Calculated properties

Compound; Symmetry; Theory; Result
Hf2S2SeTe; P3m1; PBE+D3(BJ); "volume of the conventional unit cell 143.0 Å³; number of formula units Z 1"
scandium bismuth sulfide ScBiS; P4/nmm; r2SCAN meta-GGA; unit cell volume (Z = 2) 142.1 Å³
calcium indium nitride CaIn2N2; R-3m; r2SCAN meta-GGA; "volume of the unit cell (hexagonal axes) 244.3 Å³; number of atoms in the cell 15"
Pb3Si4Ge7; R3m; DFT (PBEsol); "conventional cell volume (hexagonal axes, 42 atoms) 1064 Å³; volume per atom 25.33 Å³"
terlinguaite (Hg2OCl); -; r2SCAN meta-GGA; "unit cell volume 664.0 Å³; number of formula units Z 8; volume per atom 20.75 Å³"
manganese iron germanide Mn3FeGe2; Ibam; r2SCAN meta-GGA; unit-cell volume (Z = 4) 349.7 Å³
barium cadmium telluride BaCdTe2; Cmc2_1; vdW-DF-cx; "unit-cell volume 570.9 Å³; number of formula units Z 4"
cadmium zinc selenide CdZn2Se3; I-4m2; DFT (PBEsol); unit cell volume (Z = 2) 291.4 Å³